compound & symmetry & theory & result \\
\hline
PbSnO2S & #123 & DFT-PBE & unit-cell volume (Z = 1) 87.98 Å³ \\
PbHgSeTe & #156 & DFT-PBE & cell volume (Z = 1) 155.3 Å³ \\
Zr6CN5 & R32 & hybrid DFT (HSE06) & unit-cell volume (hexagonal axes, 36 atoms) 444.8 Å³ \\
TaNbGe & #189 & PET-OMat-S (machine-learned potential) & cell volume (9 atoms) 155.3 Å³; volume per atom 17.25 Å³ \\
InSbSTe2 & Imm2 & MACE-MPA-0 (machine-learned potential) & cell volume (Z = 4) 589.0 Å³ \\
Li2CaZrAs4 & #99 & MACE-MPA-0 (machine-learned potential) & volume of the conventional unit cell 153.6 Å³; number of formula units Z 1 \\
Hf3S2Se3Te & #156 & rVV10 & unit-cell volume 230.2 Å³; number of atoms in the cell 9 \\
GeSi2O2 & #1 & DFT (r2SCAN) & unit cell volume 1242 Å³; number of atoms in the cell 75 \\
kesterite Cu2ZnSnSe4 & I-4 & PW91 & conventional cell volume (Z = 2) 386.1 Å³ \\
CsAg3Hg2SnAs4Se12 & C2 & r2SCAN+rVV10 & unit cell volume (Z = 2) 1296 Å³ \\
VNi2Rh & #59 & DFT (r2SCAN) & unit-cell volume (8 atoms) 94.08 Å³ \\
In2SnP & #194 & DFT-PBEsol & cell volume V 191.5 Å³; number of formula units Z 2 \\
Sr2TbInS5 & Cmc21 & DFT (r2SCAN) & cell volume V (36 atoms) 883.4 Å³ \\
tetragonal SrSnO3 & - & DFT (r2SCAN) & unit cell volume 264.9 Å³; number of formula units Z 4 \\
CaGaI3 & #12 & r2SCAN+rVV10 & unit cell volume (Z = 4) 786.4 Å³ \\
MgAs2O6 & #12 & DFT-PBEsol & volume of the conventional unit cell 224.3 Å³; number of formula units Z 2 \\